At the r²SCAN level, tetragonal Al1 Co4 Ga1 Nb2 [P4/mmm] (ordered P4/mmm structure with 100% unlike-atom pairs) shows a density of states N(E) averaged over approximately EF ± 0.4 eV of 0.256 states/eV per atom, a near-EF spin polarization of 84.10 % and a largest atomic spin magnetic moment of 1.170 μB.
At the r²SCAN level, orthorhombic Al6 Hf1 Ti1 Tl4 [Fmm2] shows a density of states N(E) averaged over approximately EF ± 0.4 eV of 0.434 states/eV per atom.
At the HLE17 level, a W atom occupying a Ta lattice site in rhombohedral Fe3 Ni1 Ta2 [R-3m] (substitution level 1/8) shows a density of states N(E) averaged over approximately EF ± 0.4 eV of 1.143 states/eV per atom, a near-EF spin polarization of -10.22 %, a total magnetization of the cell of 20.4 μB and a largest atomic spin magnetic moment of 2.288 μB.
At the HSE06 level, orthorhombic Ag2 Mg1 Se4 Te1 [Imma] (under biaxial strain of -0.5% in the (010) plane) shows a density of states N(E) averaged over approximately EF ± 0.4 eV of 0.131 states/eV per atom.
According to r²SCAN+D3(BJ), an O atom occupying a N lattice site (site 2 of 3) in hexagonal N5 Nb4 V1 [P-6m2] (substitution level 1/20) has a density of states N(E) averaged over approximately EF ± 0.4 eV of 0.099 states/eV per atom.
At the r²SCAN level, Ti3GaN2 [P63/mmc] shows a density of states N(E) averaged over approximately EF ± 0.4 eV of 0.470 states/eV per atom.
According to HSEsol, a neutral Mg-on-Pt antisite defect (site 1 of 3) in tetragonal Al1 Mg4 Pt5 [P4/mmm] (cell size N_atoms = 40) has a density of states N(E) averaged over approximately EF ± 0.4 eV of 0.202 states/eV per atom.
At the AM05 level, tetragonal B3 Cr5 [I4/mcm] (at a pressure of 3 GPa) shows a density of states N(E) averaged over approximately EF ± 0.4 eV of 0.810 states/eV per atom.
According to HSE06, orthorhombic Fe1 Pd4 Ti1 [Cmmm] has a density of states N(E) averaged over approximately EF ± 0.4 eV of 0.398 states/eV per atom, a near-EF spin polarization of -31.26 % and a largest atomic spin magnetic moment of 3.457 μB.
At the LAK level, a neutral Ta vacancy in tetragonal Ge2 Hf2 Ta1 [P4/mbm] (cell size N_atoms = 30) shows a density of states N(E) averaged over approximately EF ± 0.4 eV of 0.411 states/eV per atom.
According to LDA, orthorhombic Au1 C1 Cr1 Sc2 [Cmmm] (120° spin spiral) has a density of states N(E) averaged over approximately EF ± 0.4 eV of 0.803 states/eV per atom and a largest atomic spin magnetic moment of 1.135 μB.
According to SOGGA, a Rb atom occupying a Ba lattice site (site 1 of 2) in 9R-barium ruthenate [R-3m] (x_Rb = 16.7%) has a density of states N(E) averaged over approximately EF ± 0.4 eV of 0.573 states/eV per atom.
At the PBEsol level, a P atom occupying a Bi lattice site in monoclinic Bi1 Ge1 Se2 Y4 [P2/m] (substitution level 1/4) shows a density of states N(E) averaged over approximately EF ± 0.4 eV of 0.271 states/eV per atom.
At the optB88-vdW level, Ti substituting for Ta in Ta2Ir2Au [P4/mbm] (8.33% Ti) shows a density of states N(E) averaged over approximately EF ± 0.4 eV of 0.609 states/eV per atom.
At the r²SCAN level, Ge substituting for As in In7As2Sb5 [C2/m] (1 in 6) shows a density of states N(E) averaged over approximately EF ± 0.4 eV of 0.517 states/eV per atom.
At the AM05 level, a Si atom occupying an As lattice site in orthorhombic As1 Pd2 Sn1 Sr1 [Cmme] (substitution level 1/6) shows a density of states N(E) averaged over approximately EF ± 0.4 eV of 0.488 states/eV per atom.
According to HSE06, In2Al2N3Sb [Pm] has a density of states N(E) averaged over approximately EF ± 0.4 eV of 0.110 states/eV per atom.
At the PBEsol level, a Si atom occupying a C lattice site (next to 3 Ta and 3 Ti) in trigonal Al1 C2 Ta1 Ti2 [P-3m1] (substitution level 1/16) shows a density of states N(E) averaged over approximately EF ± 0.4 eV of 0.342 states/eV per atom.
According to r²SCAN+SOC, orthorhombic C1 N5 V6 [Amm2] has a density of states N(E) averaged over approximately EF ± 0.4 eV of 0.185 states/eV per atom.
At the LDA level, monoclinic Ga4 Sb2 Sn1 Te1 [Cm] shows a density of states N(E) averaged over approximately EF ± 0.4 eV of 0.105 states/eV per atom.
At the r²SCAN level, tetragonal Ag8 Bi2 In1 Sb1 [P-4m2] (superlattice with 1/1 periodicity) shows a density of states N(E) averaged over approximately EF ± 0.4 eV of 0.348 states/eV per atom.
According to EV93, tetragonal Pt2 Ru1 [I4/mmm] has a density of states N(E) averaged over approximately EF ± 0.4 eV of 1.370 states/eV per atom.
At the r²SCAN level, orthorhombic Ge3 Ir4 La2 Rh1 [C222] shows a density of states N(E) averaged over approximately EF ± 0.4 eV of 0.542 states/eV per atom.
At the TM level, orthorhombic As1 P3 Sc2 Ti6 [Amm2] shows a density of states N(E) averaged over approximately EF ± 0.4 eV of 0.784 states/eV per atom.
At the PBEsol level, MgAgF4 [I4/mcm] shows a density of states N(E) averaged over approximately EF ± 0.4 eV of 0.407 states/eV per atom.
At the HLE17 level, rhombohedral Mo3 Sn2 V3 [R32] (superlattice with 1/1 periodicity) shows a density of states N(E) averaged over approximately EF ± 0.4 eV of 0.747 states/eV per atom.
According to PBEsol, B19 NbPt has a density of states N(E) averaged over approximately EF ± 0.4 eV of 0.803 states/eV per atom.
According to HSE12s, orthorhombic Co2 La1 Sb2 [Fmmm] (remark: doubtful: it relaxed to a cell whose proportions differ from the given one's by over 8%) has a density of states N(E) averaged over approximately EF ± 0.4 eV of 0.319 states/eV per atom, a near-EF spin polarization of 4.71 % and a largest atomic spin magnetic moment of 2.030 μB.
According to r²SCAN+SOC, a Br atom occupying a C lattice site in rocksalt hafnium carbide [Fm-3m] (substitution level 1/16) has a density of states N(E) averaged over approximately EF ± 0.4 eV of 0.191 states/eV per atom.
According to HSE06, a neutral Y vacancy (6-fold site) in hexagonal Ga1 N3 Y4 [P63/mmc] (cell size N_atoms = 48) (remark: doubtful) has a density of states N(E) averaged over approximately EF ± 0.4 eV of 0.154 states/eV per atom.
At the TM level, AlPt [Pmma] shows a density of states N(E) averaged over approximately EF ± 0.4 eV of 0.317 states/eV per atom.
At the LDA level, hexagonal Au1 Bi2 Mg6 [P-62m] shows a density of states N(E) averaged over approximately EF ± 0.4 eV of 0.267 states/eV per atom.